Computed values

Calculations on YTiRuAg in P4mm with LDA yield a unit cell volume (Z = 1) of 70.10 Å³.
Calculations on U₄PSe₃ in P2/m with r2SCAN yield a unit cell volume (Z = 1) of 197.1 Å³.
Calculations on niobium phosphide in P6̄m2 with AM05 yield a unit cell volume of 31.09 Å³ and a number of atoms in the cell of 2.
With r2SCAN, we obtain for MgV2O6 in C2/m (remark: doubtful: the cells may differ in a second way, such as a distortion that only some of them made, so their differences needn't come from the stated change) a unit cell volume of 233.2 Å³, a number of atoms in the cell of 18 and a volume per atom of 12.95 Å³.
With MACE-MPA-0 (machine-learned potential), we obtain for TiCu in P6̄m2 a unit cell volume of 29.08 Å³ and a number of formula units Z of 1.
With r2SCAN+rVV10, we obtain for In₃S₄ in R3̄m a unit cell volume (hexagonal axes, Z = 3) of 467.0 Å³.
Calculations on VMnFe4Si2 in R-3m with r2SCAN yield a unit cell volume (hexagonal axes, 24 atoms) of 259.4 Å³.
Calculations on HoMgAu in P-62m with r2SCAN yield a unit cell volume of 199.1 Å³ and a number of formula units Z of 3.